Formula	Symmetry	Theory	Result	experiment
Au3Ag2	#83	the Boltzmann equation for a metal (on r2SCAN's electron-phonon coupling, with PBEsol's spin-orbit correction)	electron λ_mfp (300 K, r2SCAN, any SOC correction applied) 28.9 nm; phonon-limited electrical resistivity at 300 K (r2SCAN, including any spin-orbit correction) 4.07 μΩ·cm; line resistivity at 8 nm linewidth and 300 K (square cross-section, r2SCAN with any spin-orbit coupling correction) 16.5 μΩ·cm; τ_Drude(300 K) 22.0 fs; r2SCAN electrical resistivity anisotropy ratio (max/min, including any SOC correction) 1.01; minimum over directions of the phonon-limited resistivity ρ at 300 K (r2SCAN, with SOC correction if any) 4.06 μΩ·cm	-
Sc5Si3	P63/mcm	phonons alone in r2SCAN, at 300 K	electron λ_mfp (300 K, r2SCAN, any SOC correction applied) 3.7 nm; phonon-limited electrical resistivity at 300 K (r2SCAN, including any spin-orbit correction) 93.64 μΩ·cm	-
pentatitanium trisilicide	#193	phonons alone in r2SCAN, at 300 K	electron λ_mfp (300 K, r2SCAN, any SOC correction applied) 4.8 nm; resistivity due to electron-phonon scattering at 300 K 46.14 μΩ·cm	resistivity = 50 μΩ cm (D8_8)
Sc7B8O3	P-6m2	phonons alone in r2SCAN, at 300 K	electron λ_mfp (300 K, r2SCAN, any SOC correction applied) 11.2 nm; resistivity due to electron-phonon scattering at 300 K 23.89 μΩ·cm	-
LaCaN4	#5	phonons alone in r2SCAN, at 300 K	electron λ_mfp (300 K, r2SCAN, any SOC correction applied) 5.2 nm; resistivity due to electron-phonon scattering at 300 K 23.47 μΩ·cm	-